Computed values

Crystal, Space group, Method, Remark, Result
ZrTiCSb, "P-6m2, #187", r²SCAN, -, energy above the convex hull 85 meV atom⁻¹; E_coh 5.95 eV/atom; D(E_F) 0.57 per eV per atom; Sommerfeld parameter γ from the bare DOS at E_F 5.36 mJ/(mol K²); crystal density 6.88 g/cm3; SOC-corrected formation energy -0.812 eV/atom
intermetallic CeNi3, "P6_3/mmc, #194", r²SCAN, -, energy above the convex hull 0.0 meV atom⁻¹; E_coh 4.81 eV/atom; D(E_F) 0.91 per eV per atom; Sommerfeld parameter γ from the bare DOS at E_F 8.56 mJ/(mol K²); crystal density 9.28 g/cm3
magnesium vanadium boride (MgVB4), "P6/mmm, #191", r²SCAN, -, energy above the convex hull 14 meV atom⁻¹; E_coh 5.67 eV/atom; D(E_F) 0.18 per eV per atom; Sommerfeld parameter γ from the bare DOS at E_F 2.58 mJ/(mol K²); crystal density 3.76 g/cm3
intermetallic Zr2Au, "C2/m, #12", r²SCAN, -, energy above the convex hull 0.0 meV atom⁻¹; E_coh 5.39 eV/atom; D(E_F) 0.47 per eV per atom; Sommerfeld parameter γ from the bare DOS at E_F 3.30 mJ/(mol K²); crystal density 9.98 g/cm3; SOC-corrected formation energy -0.476 eV/atom
magnesium niobium sulfide (MgNb4S8), "P6_3/mmc, #194", r²SCAN, -, energy above the convex hull 0.0 meV atom⁻¹; E_coh 5.31 eV/atom; D(E_F) 0.35 per eV per atom; Sommerfeld parameter γ from the bare DOS at E_F 10.7 mJ/(mol K²); crystal density 4.31 g/cm3
intermetallic CaY2Ir2, "P4/mbm, #127", r²SCAN, -, energy above the convex hull 80 meV atom⁻¹; E_coh 5.55 eV/atom; D(E_F) 0.50 per eV per atom; Sommerfeld parameter γ from the bare DOS at E_F 5.85 mJ/(mol K²); crystal density 8.79 g/cm3; SOC-corrected formation energy -0.608 eV/atom
intermetallic MoCr4Al, "F-43m, #216", r²SCAN, -, energy above the convex hull 246 meV atom⁻¹; E_coh 3.74 eV/atom; D(E_F) 0.55 per eV per atom; Sommerfeld parameter γ from the bare DOS at E_F 7.74 mJ/(mol K²); crystal density 7.23 g/cm3
AgSeCl, "C2/m, #12", r2SCAN+rVV10, -, energy above the convex hull 65 meV atom⁻¹; E_coh 2.78 eV/atom; D(E_F) 0.24 per eV per atom; Sommerfeld parameter γ from the bare DOS at E_F 1.71 mJ/(mol K²); crystal density 5.31 g/cm3
Fe3Co4Ir, P4/mmm, r²SCAN, -, energy above the convex hull 26 meV atom⁻¹; E_coh 5.14 eV/atom; D(E_F) 0.66 per eV per atom; Sommerfeld parameter γ from the bare DOS at E_F 12.48 mJ/(mol K²); crystal density 10.44 g/cm3; SOC-corrected formation energy -0.143 eV/atom
molybdenum chromium silicide (Mo2CrSi), "Ama2, #40", r²SCAN, -, energy above the convex hull 64 meV atom⁻¹; E_coh 5.08 eV/atom; D(E_F) 0.48 per eV per atom; Sommerfeld parameter γ from the bare DOS at E_F 4.52 mJ/(mol K²); crystal density 8.25 g/cm3
aluminum titanium nitride (AlTi7N8), "Fm-3m, #225", r²SCAN, -, energy above the convex hull 72 meV atom⁻¹; E_coh 6.50 eV/atom; D(E_F) 0.42 per eV per atom; Sommerfeld parameter γ from the bare DOS at E_F 15.7 mJ/(mol K²); crystal density 5.26 g/cm3
copper zinc oxide (Cu2ZnO4), "P3m1, #156", r²SCAN, -, energy above the convex hull 57 meV atom⁻¹; E_coh 3.82 eV/atom; D(E_F) 0.35 per eV per atom; Sommerfeld parameter γ from the bare DOS at E_F 5.81 mJ/(mol K²); crystal density 6.01 g/cm3
intermetallic ScMgNi10, "Pmmm, #47", r²SCAN, -, energy above the convex hull 72 meV atom⁻¹; E_coh 4.47 eV/atom; D(E_F) 0.77 per eV per atom; Sommerfeld parameter γ from the bare DOS at E_F 22.0 mJ/(mol K²); crystal density 7.29 g/cm3
Y8RuGa2, C2/m, r²SCAN, -, energy above the convex hull 76 meV atom⁻¹; E_coh 4.41 eV/atom; D(E_F) 0.65 per eV per atom; Sommerfeld parameter γ from the bare DOS at E_F 16.9 mJ/(mol K²); crystal density 5.37 g/cm3
intermetallic HoPtIn, "P-62m, #189", r²SCAN, 4f levels left out, energy above the convex hull 0.0 meV atom⁻¹; D(E_F) 0.78 per eV per atom; Sommerfeld parameter γ from the bare DOS at E_F 5.55 mJ/(mol K²); crystal density 12.34 g/cm3; SOC-corrected formation energy -1.134 eV/atom
Y4SbS3, "Cmmm, #65", r²SCAN, -, energy above the convex hull 49 meV atom⁻¹; E_coh 5.49 eV/atom; D(E_F) 0.37 per eV per atom; Sommerfeld parameter γ from the bare DOS at E_F 7.04 mJ/(mol K²); crystal density 5.11 g/cm3; SOC-corrected formation energy -1.999 eV/atom
Sr3Ti2NbO9, P-3m1, r2SCAN+U, -, energy above the convex hull 0.0 meV atom⁻¹; D(E_F) 0.21 per eV per atom; Sommerfeld parameter γ from the bare DOS at E_F 7.5 mJ/(mol K²); crystal density 5.33 g/cm3
YbPdIn2, Cmcm, r²SCAN, -, energy above the convex hull 0.0 meV atom⁻¹; E_coh 3.46 eV/atom; D(E_F) 0.73 per eV per atom; Sommerfeld parameter γ from the bare DOS at E_F 6.88 mJ/(mol K²); crystal density 9.48 g/cm3; SOC-corrected formation energy -0.731 eV/atom
PdAgAuAl, P4mm, r²SCAN, -, energy above the convex hull 60 meV atom⁻¹; E_coh 3.94 eV/atom; D(E_F) 0.28 per eV per atom; Sommerfeld parameter γ from the bare DOS at E_F 2.64 mJ/(mol K²); crystal density 11.46 g/cm3; SOC-corrected formation energy -0.447 eV/atom
intermetallic Ta2Pd3Pt4, "C2/m, #12", r²SCAN, -, energy above the convex hull 34 meV atom⁻¹; E_coh 6.28 eV/atom; D(E_F) 0.50 per eV per atom; Sommerfeld parameter γ from the bare DOS at E_F 10.62 mJ/(mol K²); crystal density 17.53 g/cm3; SOC-corrected formation energy -0.616 eV/atom
intermetallic V2CoNi, "P4/mmm, #123", r²SCAN, -, energy above the convex hull 66 meV atom⁻¹; E_coh 4.80 eV/atom; D(E_F) 0.89 per eV per atom; Sommerfeld parameter γ from the bare DOS at E_F 8.40 mJ/(mol K²); crystal density 7.84 g/cm3
W3Mo, Cm, r²SCAN, -, energy above the convex hull 4 meV atom⁻¹; E_coh 7.38 eV/atom; D(E_F) 0.39 per eV per atom; Sommerfeld parameter γ from the bare DOS at E_F 3.72 mJ/(mol K²); crystal density 16.96 g/cm3; SOC-corrected formation energy 0.003 eV/atom
Zr2TiNbN, P4/mmm, r²SCAN, -, energy above the convex hull 77 meV atom⁻¹; E_coh 6.24 eV/atom; D(E_F) 0.61 per eV per atom; Sommerfeld parameter γ from the bare DOS at E_F 7.15 mJ/(mol K²); crystal density 6.63 g/cm3
Pu2Br3Cl, "C2/m, #12", r2SCAN+rVV10, -, energy above the convex hull 32 meV atom⁻¹; E_coh 4.12 eV/atom; D(E_F) 0.12 per eV per atom; Sommerfeld parameter γ from the bare DOS at E_F 1.68 mJ/(mol K²); crystal density 6.66 g/cm3; SOC-corrected formation energy -1.815 eV/atom